Simulation summary

β-Sn-type InSb | DFT (PBEsol) | unit cell volume 107.0 Å³ | number of formula units Z 2 | volume per atom 26.75 Å³